{"formula": "BaCu₂O₂", "sg": "I4₁/amd, tetragonal", "xc": "optB88-vdW", "volume of the unit cell (Z = 4) [Å³]": 336.3}
{"formula": "GaBP₂", "sg": "P3m1, trigonal", "xc": "PBEsol", "volume of the unit cell (4 atoms) [Å³]": 62.24, "volume per atom [Å³]": 15.56}
{"formula": "La₂AuAl₆Ge₄", "sg": "R3̄m, rhombohedral", "xc": "PET-OMAD-S (machine-learned potential)", "volume of the unit cell (hexagonal axes, 39 atoms) [Å³]": 819.9}
{"formula": "NaCrF₄", "sg": "P2₁/c, monoclinic", "xc": "PBE+U", "volume of the unit cell (Z = 4) [Å³]": 321.4}
{"formula": "La₂HfRh₄Pb₃", "sg": "P4̄m2, tetragonal", "xc": "PBEsol", "volume of the unit cell [Å³]": 221.4, "number of formula units Z": 1}
{"formula": "Ag₅IO₆ (silver orthoperiodate)", "sg": "R3̄c, rhombohedral", "xc": "SCAN", "volume of the unit cell (hexagonal axes) [Å³]": 975.6, "number of atoms in the cell": 72, "volume per atom [Å³]": 13.55}
{"formula": "Ga₂PAs", "sg": "Pmm2, orthorhombic", "xc": "LDA", "volume of the unit cell [Å³]": 83.27, "number of formula units Z": 1, "volume per atom [Å³]": 20.82}
{"formula": "rhombohedral RbGeI3", "sg": "R3m", "xc": "PBEsol", "volume of the unit cell (hexagonal axes, 15 atoms) [Å³]": 590.2}
{"formula": "Nowotny–Juza LiMgAs", "xc": "r2SCAN", "volume of the unit cell [Å³]": 233.5, "number of atoms in the cell": 12}
{"formula": "CrZrWN₃", "sg": "P3m1, trigonal", "xc": "r2SCAN+rVV10", "volume of the unit cell (Z = 1) [Å³]": 60.71, "volume per atom [Å³]": 10.12}
{"formula": "SnS₂ (tin disulfide)", "sg": "P4₂/mnm, tetragonal", "xc": "PET-OMat-S (machine-learned potential)", "volume of the unit cell (6 atoms) [Å³]": 146.2}
{"formula": "PdIn", "sg": "Pm-3m", "xc": "r2SCAN", "volume of the unit cell (Z = 1) [Å³]": 35.02}
{"formula": "Cs₂PtTe₂", "sg": "Immm, orthorhombic", "xc": "r2SCAN+rVV10", "volume of the unit cell [Å³]": 374.6, "number of formula units Z": 2}
{"formula": "Bi₂SbTe₄", "sg": "Imma, orthorhombic", "xc": "GFN1-xTB (tight binding)", "volume of the unit cell [Å³]": 856.6, "number of atoms in the cell": 28, "volume per atom [Å³]": 30.59}
{"formula": "Cr₂MnSi₆", "sg": "C222, orthorhombic", "xc": "r2SCAN", "volume of the unit cell (Z = 2) [Å³]": 208.6, "volume per atom [Å³]": 11.59}
{"formula": "tetragonal strontium bismuth tantalate", "xc": "HSE06", "volume of the unit cell (Z = 2) [Å³]": 375.8}
{"formula": "Cs₂Li₂SnBr₆", "sg": "C2/m, monoclinic", "xc": "r2SCAN+rVV10", "volume of the unit cell [Å³]": 782.3, "number of formula units Z": 2}
{"formula": "La₃In₂", "sg": "I4/mmm, tetragonal", "xc": "PBEsol", "volume of the unit cell [Å³]": 296.8, "number of formula units Z": 2}
{"formula": "TaGaF₆", "sg": "Fm3̄m, cubic", "xc": "SevenNet-l3i5 (machine-learned potential)", "volume of the unit cell (32 atoms) [Å³]": 736.4, "volume per atom [Å³]": 23.01}
{"formula": "Sn₂PbGeSe₂Te₂", "sg": "Pm, monoclinic", "xc": "LDA", "volume of the unit cell (Z = 1) [Å³]": 217.7}
{"formula": "Hf₆NO", "sg": "R3̄, rhombohedral", "xc": "PBEsol", "volume of the unit cell (hexagonal axes, Z = 3) [Å³]": 404.6, "volume per atom [Å³]": 16.86}
{"formula": "HfTiNi₂Ge₂", "sg": "P4̄m2, tetragonal", "xc": "r2SCAN", "volume of the unit cell [Å³]": 93.78, "number of atoms in the cell": 6}
{"formula": "BaMg2P2", "sg": "P-3m1", "xc": "PBE+D3(BJ)", "volume of the unit cell (Z = 1) [Å³]": 121.8, "volume per atom [Å³]": 24.37}
{"formula": "Pt₅Se₈", "sg": "F4̄3m, cubic", "xc": "r2SCAN", "volume of the unit cell [Å³]": 1154, "number of formula units Z": 4}
{"formula": "A15 V₃Pd", "xc": "r2SCAN", "volume of the unit cell (8 atoms) [Å³]": 109.6}
{"formula": "CaAl₂Si₂O₇(OH)₂·H₂O", "sg": "Cmcm, orthorhombic", "xc": "r2SCAN+D4", "volume of the unit cell [Å³]": 668.8, "number of atoms in the cell": 76}
{"formula": "Ag₂AuIn₅Bi", "sg": "I4̄m2, tetragonal", "xc": "r2SCAN", "volume of the unit cell [Å³]": 448.9, "number of atoms in the cell": 18, "volume per atom [Å³]": 24.94}
{"formula": "MgZnTe₂", "sg": "P4̄m2, tetragonal", "xc": "PBEsol", "volume of the unit cell (4 atoms) [Å³]": 122.5, "volume per atom [Å³]": 30.62}
{"formula": "YCuMo₂O₈", "sg": "P1̄, triclinic", "xc": "HSE06", "volume of the unit cell (12 atoms) [Å³]": 154.3, "volume per atom [Å³]": 12.86}
{"formula": "Pb₂TiNbO₆", "sg": "P4/mmm, tetragonal", "xc": "SevenNet-0 (machine-learned potential)", "volume of the unit cell (Z = 1) [Å³]": 132.7, "volume per atom [Å³]": 13.27}
{"formula": "MgYZn4", "sg": "P6/mmm", "xc": "HISS", "volume of the unit cell [Å³]": 112.2, "number of formula units Z": 1}
{"formula": "TaCrC₂", "sg": "P4/mmm, tetragonal", "xc": "r2SCAN", "volume of the unit cell [Å³]": 41.44, "number of atoms in the cell": 4}